Compound	Symmetry	System	Method	Remark	WF [eV]
RuPtP	F-43m	(110) surface, 11.8 Å film	r2SCAN+SOC	-	4.88
Ca₁₀Bi₄O₃ (101) surface	I4/mmm, No. 139	half a layer of CaO termination above Ca, CaO and Ca	r2SCAN+rVV10	-	3.03
hexagonal Laves phase ScRu₂ (101̄1) surface	-	ScRu termination above Sc	DFT-r2SCAN	-	3.41
marcasite-type nickel diselenide (100) surface	Pnnm, No. 58	9.7 Å thin film	DFT-PBEsol	-	5.09
Zr₄SnPN₂ (112̄0) surface	P6̄m2, No. 187	8.3 Å thin film	DFT-r2SCAN	-	3.31
HoWC2	Pnma	(102) surface	DFT-r2SCAN	-	3.36
Sn₃Te (100) surface	P4/mmm, No. 123	-	r2SCAN+rVV10	-	3.90
Co3P	P4/nmm	(101) surface	DFT-r2SCAN	-	4.42
Sc₃Ru₃GeP₂ (101̄0) surface	P6̄2m, No. 189	Sc termination above P	DFT-r2SCAN	-	3.38
TaVMoC2	R3m	(11-20) surface, 6.0 Å film	optB88-vdW	-	4.20
In₂IrO₆ (110) surface	P4₂/mnm, No. 136	O termination above 2 O	DFT-r2SCAN	-	6.57
Y₄Ag₂ZnAl (101̄0) surface	R3̄m, No. 166	4.4 Å thin film	r2SCAN+SOC	-	3.21
YMg2Au	Cmcm	(001) surface	DFT-r2SCAN	-	3.27
LiRhIn2	Fm-3m	(111) surface	DFT-r2SCAN	-	3.59
SrZn₂ (110) surface	Imma, No. 74	Zn termination above Zn	DFT-r2SCAN	-	3.39
Al₂PAs (112̄0) surface	R3̄m, No. 166	5.4 Å thin film	DFT-HSE06	-	4.65
Mg₆MnGa₂	-	(101̄0)-oriented film, ca. 14 Å thick, in the ordered crystal's own setting, outermost Ga sites occupied by In	DFT-r2SCAN	-	3.94
ScCuIn₂ (041) surface	Cmcm, No. 63	-	r2SCAN+rVV10	-	4.10
Ti5NiGa4	P4/mmm	(101) surface, 11.0 Å film	optB88-vdW	doubtful	3.69
YAu2In	-	(110) film, about 7 Å thick, with Ag for the outermost Au	DFT-r2SCAN	-	3.97
AsTeSe₄ (111̄) surface	C2/m, No. 12	Se termination above Se and Se	r2SCAN+rVV10	-	5.12
Ba₄PtP	-	(001)-oriented film, with a thickness of about 10 Å, orientation given in the ordered crystal's own axes	DFT-PBEsol	-	2.37
LaNiBN	P4/nmm	(110) surface, ending in Ni over LaBN	DFT-r2SCAN	-	3.63
NbAuSe₂ (101̄0) surface	P6₃/mmc, No. 194	8.9 Å thin film	HSE12s+SOC	doubtful	4.38
CaPd₂As (301) surface	Pnma, No. 62	-	DFT-r2SCAN	-	3.97
V₆C₂N (101̄0) surface	P3̄1m, No. 162	V₂C termination above V₂C	DFT-r2SCAN	-	3.49
monoclinic calcium ferrate(IV)	-	(001) facet, half a layer of O termination above CaO	DFT-r2SCAN	-	4.68
ZrTa₂C₂ (011) surface	Immm, No. 71	-	DFT-r2SCAN	-	3.86
YFeRh₄Ga₂ (112) surface	P4/mmm, No. 123	2 Rh termination above YFeGa₂	DFT-r2SCAN	-	4.06
CaAg₂Ga (201) surface	Pnma, No. 62	-	DFT-r2SCAN	-	3.60
Ca₃La₄	-	(101)-oriented film, ~11 Å thick ({771} of the parent cubic lattice), outermost Ca replaced by Ba	DFT-r2SCAN	-	2.59
Sc₂MoB₅ (131) surface	Cmcm, No. 63	-	DFT-r2SCAN	-	3.88